Simulation summary

Ti₂NpLiO₈ (space group C2/m) by r²SCAN -> density of states effective mass for electrons 30 m_0, CB effective density of states at 300 K 4.1e+21 cm⁻³, ΔE to next CB 0.46 eV, hole eff. mass 1.7 m_0, hole DOS mass mdh 1.8 m_0, Nv at 300 K 6.1e+19 cm⁻³
Ca₃Tl₂F₈ (space group C2/m) by r²SCAN+rVV10 -> density of states effective mass for electrons 2.2 m_0, CB effective density of states at 300 K 8.2e+19 cm⁻³, ΔE to next CB 0.14 eV, hole eff. mass 3.7 m_0, hole DOS mass mdh 4.9 m_0, Nv at 300 K 2.7e+20 cm⁻³
NiRb₂Sb₂ (space group Cmcm) by r²SCAN+rVV10 -> density of states effective mass for electrons 1.3 m_0, CB effective density of states at 300 K 3.5e+19 cm⁻³, ΔE to next CB 0.17 eV, hole eff. mass 6.4 m_0, hole DOS mass mdh 12 m_0, Nv at 300 K 1.1e+21 cm⁻³
Cs2LiAsBr6 (space group Fm-3m) by r²SCAN+rVV10 -> density of states effective mass for electrons 1.3 m_0, CB effective density of states at 300 K 3.6e+19 cm⁻³, ΔE to next CB 1.11 eV, hole eff. mass 1.4 m_0, hole DOS mass mdh 6.5 m_0, Nv at 300 K 4.1e+20 cm⁻³